Al<sub>2</sub>Cu<sub>2</sub>Sr<sub>3</sub>O<sub>5</sub>Se<sub>2</sub> (space group No. 139); DFT-r2SCAN; net moment 0.00 μB per formula unit
intermetallic SrBi<sub>3</sub> (space group No. 221); DFT-r2SCAN; total magnetic moment 0.00 μB per formula unit
intermetallic TiNb<sub>2</sub>Pb (space group No. 131); AM05; net moment 0.00 μB/formula unit
tetragonal GaAgS<sub>2</sub>; r2SCAN+rVV10; total magnetic moment per formula unit 0.00 μB
ZnIn<sub>2</sub>Te<sub>4</sub> (zinc indium telluride) (space group No. 82); HSE06+D3; total spin moment per formula unit 0.00 μB
intermetallic OsPt<sub>4</sub> (space group No. 166); DFT-r2SCAN; total spin moment 0.00 μB per formula unit
TiCa<sub>2</sub>Si<sub>3</sub>O<sub>10</sub> (space group No. 2); DFT-r2SCAN; total magnetic moment per formula unit 0.00 μB
intermetallic Fe<sub>2</sub>Rh<sub>3</sub> (space group No. 139); DFT-r2SCAN; total magnetic moment per formula unit 9.92 μB
intermetallic LiPt<sub>2</sub>Cu (space group No. 65); DFT-r2SCAN; net moment per formula unit 0.00 μB
La<sub>2</sub>Bi<sub>4</sub>O<sub>9</sub> (lanthanum bismuth oxide) (space group No. 5); DFT-r2SCAN; net moment 0.00 μB per formula unit
Mn<sub>7</sub>Sb<sub>10</sub>O<sub>18</sub>Br<sub>8</sub> (space group No. 2); r2SCAN+U+rVV10; net magnetic moment 0.00 μB per formula unit
L12 GaFe<sub>3</sub>; DFT-PBEsol; net moment 6.88 μB per formula unit
Be<sub>3</sub>Hg<sub>2</sub>Cu<sub>2</sub>SiTe<sub>8</sub> (space group No. 5); DFT-r2SCAN; total magnetic moment 0.00 μB/formula unit
intermetallic Li<sub>6</sub>PdSn (space group No. 225); DFT-r2SCAN; total magnetic moment per formula unit 0.68 μB
CaSnSe<sub>2</sub> (calcium tin selenide) (space group No. 166); DFT-HSE06; total magnetic moment per formula unit 0.00 μB
Cs<sub>2</sub>LiRhCl<sub>6</sub> (cesium lithium rhodium chloride) (space group No. 164); r2SCAN+rVV10; total spin moment 0.00 μB per formula unit
Ba<sub>3</sub>YIn<sub>2</sub>O<sub>4</sub> (barium yttrium indium oxide) (space group No. 111); DFT-r2SCAN; magnetic moment 0.00 μB/formula unit
Ni<sub>9</sub>Au<sub>2</sub>O<sub>13</sub> (nickel gold oxide) (space group No. 8); DFT-r2SCAN (remark: the magnetic order is undecided); magnetic moment 0.87 μB per formula unit
intermetallic VFe (space group No. 221); DFT-PBE; magnetic moment 0.77 μB/formula unit
MgVPBr (space group Pmm2); DFT-PBE (remark: another spin order may be lower); total spin moment 2.99 μB/formula unit
Cd2Ni3O8 (space group C2/m); r2SCAN+rVV10; net magnetic moment 0.00 μB per formula unit
Pt<sub>2</sub>Ir<sub>4</sub>OsNi<sub>2</sub>Co (space group No. 123); DFT-r2SCAN (remark: the magnetic order is undecided); total spin moment 0.00 μB/formula unit
AlGaGeSiSe<sub>2</sub> (space group No. 166); r2SCAN+rVV10; net moment 0.00 μB/formula unit
CuAu-type PtNi; DFT-HSE06; total spin moment 1.47 μB per formula unit
MgFe2Ge2 (space group I4/mmm); DFT-PBE; total spin moment 3.5 μB per formula unit
inverse spinel SnMg<sub>2</sub>O<sub>4</sub> (space group No. 74); DFT-r2SCAN; magnetic moment per formula unit 0.00 μB
TiSi<sub>2</sub>O<sub>5</sub> (space group No. 2); r2SCAN+U; magnetic moment per formula unit 0.00 μB
intermetallic AuGa (space group No. 198); DFT-r2SCAN; magnetic moment 0.00 μB per formula unit
intermetallic Co<sub>3</sub>Pd (space group No. 187); DFT-PBEsol; magnetic moment 5.50 μB/formula unit
LiMgPt<sub>2</sub>Sb<sub>2</sub> (lithium magnesium platinum antimonide) (space group No. 115); DFT-PBEsol; net magnetic moment 0.00 μB/formula unit
Pb<sub>2</sub>NaSbS<sub>4</sub> (space group No. 42); DFT-r2SCAN; net magnetic moment 0.00 μB/formula unit
Mn<sub>5</sub>Ga<sub>2</sub>Si (manganese gallium silicide) (space group No. 139); DFT-r2SCAN (remark: the magnetic order is undecided); total magnetic moment 6.73 μB/formula unit